Calculated properties

r2SCAN+U run on NaAg2NiF6 (space group #14) finished: energy above hull = 30 meV/atom, states at Fermi level = 0.18 per eV per atom, unenhanced Sommerfeld coefficient = 4.2 mJ/(mol K²), density = 5.36 g/cm³
r²SCAN run on full-Heusler Fe2TiSi finished: isochoric heat capacity (50 K) = 4.0 J/(mol K), isochoric heat capacity (100 K) = 28.8 J/(mol K), isochoric heat capacity (200 K) = 68.8 J/(mol K), isochoric heat capacity (298 K) = 83.6 J/(mol K), isochoric heat capacity (600 K) = 95.6 J/(mol K), isochoric heat capacity (1000 K) = 98.0 J/(mol K)